Computed values

Formula	Case	Method	Remark	Result
P63/mmc AuSn(10-11) on R-3m CdCN2(11-20)	-	r2SCAN+rVV10 with HSE06 band edges	this method failed a lab check: a barrier's change between two metals on one substrate	Φ_Bn 1.98 eV; Φ_Bp 1.62 eV
Ti₅Si₃/Si(100) interface, with segregated Sn	-	r2SCAN with HSE06 band edges	this method failed its lab check	Φ_Bn 0.30 eV; Φ_Bp 0.82 eV
orthorhombic GeAsSe(001) contacted by hexagonal NbN(101̄0), coincidence cell 2	-	r2SCAN+rVV10 with HSE06 band edges	this method failed a lab check: a barrier's change between two metals on one substrate	Φ_Bn 1.70 eV; Φ_Bp 0.573 eV
tetragonal MgF₂(110) contacted by monoclinic Ni₅Ge₃(100)	-	r2SCAN+rVV10 with HSE06 band edges	this method failed a lab check: a barrier's change between two metals on one substrate	Φ_Bn 2.74 eV; Φ_Bp 6.89 eV
YVO₄(100) (zircon type)/CuPd(110) interface	-	r2SCAN+rVV10 with HSE06 band edges	-	Φ_Bn 0.63 eV
Fd-3m PrPt2(110) on F-43m ZnS(110)	-	r2SCAN+rVV10 with HSE06 band edges	this method failed a lab check: a barrier's change between two metals on one substrate; 4f levels left out	Φ_Bn 1.39 eV; Φ_Bp 2.01 eV
monoclinic SrAl₄O₇(001) contacted by α-Al(110)	-	r2SCAN+rVV10 with HSE06 band edges	this method failed a lab check: a barrier's change between two metals on one substrate	Φ_Bn 1.61 eV; Φ_Bp 3.99 eV
orthorhombic Rb₂ZnCl₄(001) contacted by monoclinic TaSb₂(101̄)	-	r2SCAN+rVV10 with HSE06 band edges	this method failed a lab check: a barrier's change between two metals on one substrate	Φ_Bn 3.32 eV; Φ_Bp 2.64 eV
orthorhombic NaAlF₄(010) contacted by tetragonal Ni₂B(211)	-	r2SCAN+rVV10 with HSE06 band edges	this method failed a lab check: a barrier's change between two metals on one substrate	Φ_Bn 3.88 eV; Φ_Bp 5.41 eV
LiGaO₂(010) (β-NaFeO2 type)/In(101) interface	-	r2SCAN+rVV10 with HSE06 band edges	-	Φ_Bn 1.45 eV
tetragonal ZrO₂(001) contacted by trigonal V₆C₅(0001)	-	r2SCAN+rVV10 with HSE06 band edges	this method failed a lab check: a barrier's change between two metals on one substrate	Φ_Bn 1.04 eV; Φ_Bp 4.65 eV
substitutional Bi on the Si site at the NiSi(010)/Si(001) interface	1.69×10¹⁴ per cm²	DFT (r2SCAN)	an idealized interface; this method failed its lab check	Schottky barrier height for electrons, φ_Bn 0.33 eV; p-type Schottky barrier height 0.45 eV